- NaCuO (F-43m): SevenNet-0 (machine-learned potential) unit cell volume 151.6 Å³, number of atoms in the cell 12
- Ba5Sr2 (R-3m): r2SCAN+D4 cell volume (hexagonal axes, 21 atoms) 1291 Å³